Within r2SCAN with HSE06 band edges, NiSi on ZnS(110) (remark: this method failed a lab check: a barrier's change between two contacts on one III–V crystal; this method failed a lab check: a barrier's change between two nitrides or other such compounds on Si or Ge) is found to have a barrier height ΦBn of 1.55 eV and a barrier height ΦBp of 1.81 eV. rhombohedral Bi6SnO12 (R-3) was studied in HSE06, where its computed energy gap for one spin direction equals 3.82 eV. orthorhombic Na4BaBr6 (Cmcm) was studied in r2SCAN+rVV10, where its Vzz at the Ba nucleus equals 4.57 ×10²¹ V/m², its asymmetry parameter of the electric field gradient at Ba equals 0.74, its magnitude of CQ(Ba) equals 26.1 MHz and its frequency of the uppermost Ba NQR line equals 14.2 MHz. hexagonal ZrZn3 (P63/mmc) was studied in r2SCAN, where its intensity reflection coefficient at 450 nm equals 48 %, its intensity reflection coefficient at 550 nm equals 51 %, its intensity reflection coefficient at 633 nm equals 52 % and its intensity reflection coefficient at 650 nm equals 53 %.